Calculated properties

formula, symmetry, case, theory, remark, result
HfTiO4, P-1, interstitial O, "r²SCAN, against HSE06's band edges", -, donor energy level below the bottom of the conduction band 3.66 eV; acceptor ionisation energy (EA − EV) 2.17 eV; deepest defect level measured from the nearest band edge 2.17 eV
Ca₂Ge₇O₁₆, P4̄b2, Mn on the Ge site, "r²SCAN, against HSE06's band edges", -, donor energy level below the bottom of the conduction band 4.28 eV; acceptor ionisation energy (EA − EV) 3.82 eV; deepest defect level measured from the nearest band edge 1.23 eV
LiAlSi2As4, I-4, Mg on Li's site, a hydrogen-like model (on r²SCAN's band mass), a hydrogen-like estimate, donor energy level below the bottom of the conduction band 0.04 eV; deepest defect level measured from the nearest band edge 0.04 eV
BeCN₂, I4̄m2, Mg in an interstitial position, "r²SCAN, against HSE06's band edges", -, donor energy level below the bottom of the conduction band 3.48 eV; acceptor ionisation energy (EA − EV) 4.04 eV; deepest defect level measured from the nearest band edge 1.52 eV
orthorhombic ZnSnN2, Pna21, Ge on N's site, "r²SCAN, against HSE06's band edges", -, donor energy level below the bottom of the conduction band 0.37 eV; deepest defect level measured from the nearest band edge 0.52 eV
AsB₃P₂, Cmc2₁, H in an interstitial position, "r²SCAN, against HSE06's band edges", -, donor energy level below the bottom of the conduction band 1.14 eV; acceptor ionisation energy (EA − EV) 0.67 eV; deepest defect level measured from the nearest band edge 0.67 eV; formation energy of interstitial H⁺ with the Fermi level at the valence band maximum 2.64 eV
zincblende AsIn, -, Ag in an interstitial position, a hydrogen-like model (on r²SCAN+rVV10's band mass), a hydrogen-like estimate, donor energy level below the bottom of the conduction band 0.00 eV; deepest defect level measured from the nearest band edge 0.00 eV
LaVO4, I41/a, interstitial H, "r²SCAN, against HSE06's band edges", -, donor energy level below the bottom of the conduction band 1.42 eV; acceptor ionisation energy (EA − EV) 4.64 eV; deepest defect level measured from the nearest band edge 1.42 eV; H⁺ interstitial formation energy at the top of the valence band (chemical potential from H₂ gas) -1.88 eV
K3SiPo3, C2/c, interstitial H, "r²SCAN+rVV10, against HSE06's band edges", -, donor energy level below the bottom of the conduction band 0.79 eV; acceptor ionisation energy (EA − EV) 1.11 eV; deepest defect level measured from the nearest band edge 0.79 eV